DFT results

formula, space group, method, unit-cell volume (Z = 2) [Å³]
SiC, P63/mmc, PBEsol, 33.35